Calculated properties

Compound  Method  Remark  Allen-Feldman thermal conductivity at 300 K [W/(m K)]  Thermal diffusivity at 300 K [mm²/s]
amorphous Zn46Mg28Hf21In5 oxide  r²SCAN+rVV10  a learned potential made the glass; this method failed its lab check; its conductivities tend to be low  0.789  0.299